First-principles data

Formula  Space group  Functional  Result
Co8Ge  I4/mmm  PBEsol  unit cell volume 192.7 Å³; number of atoms in the cell 18
monoclinic Fr2NaAgS2  C2/m, No. 12  r2SCAN  unit cell volume 430.2 Å³; number of atoms in the cell 12
Sc2GaN3  I4/mmm  TPSS  unit cell volume (12 atoms) 131.9 Å³
hexagonal Hf7Sn2N6  P-6m2, No. 187  r2SCAN  unit cell volume (Z = 1) 208.5 Å³
monoclinic BaSrCd4N4  C2/m, No. 12  HSEsol  unit cell volume 331.8 Å³; number of formula units Z 2; volume per atom 16.59 Å³
Zr3C2Sb  P63/mmc  r2SCAN  unit cell volume (12 atoms) 195.8 Å³
monoclinic RhCuAg3  Cm, No. 8  optB88-vdW  unit cell volume (Z = 2) 159.5 Å³
trigonal Ti2W2Au2C3  P-3m1, No. 164  r2SCAN  unit cell volume (9 atoms) 112.6 Å³